DFT results

r2SCAN-L gives ordered Ba0.5Sr0.5AgTeF (P4mm) a volume of the conventional unit cell of 191.6 Å³ and a number of atoms in the cell of 8.
DFT (LDA) predicts that ordered SnS1.5Se0.5 (Cm) has a volume of the conventional unit cell of 267.4 Å³ and a number of atoms in the cell of 12.
DFT-r2SCAN predicts that W2InRbO8 (C2/c) has a unit cell volume (48 atoms) of 672.5 Å³.
EAM (force field) predicts that Ni3Pd2 (C2/m) has a unit cell volume (Z = 2) of 127.2 Å³ and a volume per atom of 12.72 Å³.
DFT-r2SCAN gives Sc4AsTeSe2 (P2/m) a unit-cell volume (8 atoms) of 173.7 Å³.
DFT-r2SCAN predicts that Ir6HfGe6 (P6/mmm) has a unit cell volume (Z = 1) of 204.6 Å³ and a volume per atom of 15.74 Å³.
DFT-r2SCAN gives Al3ZnPd4 (P4/mmm) a unit cell volume of 113.0 Å³, a number of formula units Z of 1 and a volume per atom of 14.13 Å³.
DFT-PBEsol gives W3Ti2 (C2/m) a volume of the conventional unit cell of 156.3 Å³ and a number of formula units Z of 2.
r2SCAN50 predicts that Al6In2As7P (P3m1) has a unit-cell volume of 369.4 Å³ and a number of formula units Z of 1.
r2SCAN+rVV10 predicts that WSb2O8 (Pc) has a unit cell volume (22 atoms) of 255.9 Å³.
r2SCAN+rVV10 gives In2Cs3As3 (C2/m) a volume of the conventional unit cell (Z = 4) of 1192 Å³.
PET-OMat-S (machine-learned potential) predicts that PtRh6Co (P4/mmm) has a volume of the unit cell of 111.3 Å³, a number of formula units Z of 1 and a volume per atom of 13.91 Å³.